1. BeGeAs2 (I-42d, tetragonal), temperature: 300, mass of: Be, mass: 65.4: Boltzmann equation in r²SCAN+rVV10, with Be's mass set to 65.4 average lattice thermal conductivity at 300 K (BTE, r2SCAN) with the atomic mass of one element changed 38.79 W/mK, largest eigenvalue of κ_lat (r2SCAN, phonon BTE, T = 300 K, one element's mass altered) 39.06 W/mK, smallest principal component of the lattice thermal conductivity tensor at 300 K from the Boltzmann transport equation with r²SCAN and a modified mass for one element 38.26 W/mK, ratio of maximum to minimum directional lattice thermal conductivity at 300 K from the Boltzmann transport equation with r2SCAN and an altered atomic mass for one element 1.02, isotopically pure average lattice thermal conductivity at 300 K (r2SCAN, BTE, one element's mass changed) 39.83 W/mK, mean phonon Γ/ω at 300 K (r2SCAN BTE, atomic mass of one species altered) 0.36 %